First-principles data

Compound & Symmetry & Functional & Remark & Result \\
\hline
TaW & Cmmm & EAM (force field) & - & volume of the unit cell 67.06 Å³; number of formula units Z 2 \\
CdCu5 & P6/mmm & r²SCAN & - & cell volume (Z = 1) 82.69 Å³; volume per atom 13.78 Å³ \\
body-centered cubic barium & - & PBEsol & - & cell volume V (2 atoms) 116.3 Å³ \\
Sc3In2Al & P4/mmm & HSE06 & - & cell volume V 128.0 Å³; number of formula units Z 1 \\
Mn$_{2}$Pd$_{4}$SnSb & R$\bar{3}$m & r²SCAN & - & cell volume V (hexagonal axes, Z = 3) 395.5 Å³; volume per atom 16.48 Å³ \\
Li$_{2}$BaSr$_{2}$Sc$_{2}$O$_{5}$Te$_{2}$ & I4/mmm & r²SCAN & - & cell volume 507.9 Å³; number of atoms in the cell 28 \\
BGaP$_{2}$ & P$\bar{4}$m2 & PBEsol & - & unit cell volume (Z = 1) 61.87 Å³ \\
Ca3Ag2Ga & P4/mmm & AM05 & - & unit cell volume 143.6 Å³; number of atoms in the cell 6 \\
Ni$_{3}$Cu$_{4}$Al$_{5}$ & Cmm2 & SevenNet-0 (machine-learned potential) & doubtful: it relaxed to a cell whose proportions differ from the given one's by over 8% & conventional cell volume 317.5 Å³; number of atoms in the cell 24 \\
rutile chromium dioxide & P4$_{2}$/mnm & r2SCANh & - & volume of the conventional unit cell 55.98 Å³; number of atoms in the cell 6; volume per atom 9.330 Å³ \\
La$_{3}$Zn$_{2}$Sn & P4/mmm & PBEsol & - & volume of the unit cell (6 atoms) 159.0 Å³; volume per atom 26.49 Å³ \\
Ca$_{2}$BiSbO$_{6}$ & R$\bar{3}$ & r2SCAN+D3(BJ)-ATM & - & volume of the unit cell (hexagonal axes) 418.9 Å³; number of formula units Z 3 \\